DFT results

formula & symmetry & functional & net moment [μB/formula unit] \\
\hline
Cs$_{3}$Sr$_{2}$UO$_{6}$ & C2/m & r2SCAN+U & 1.00 \\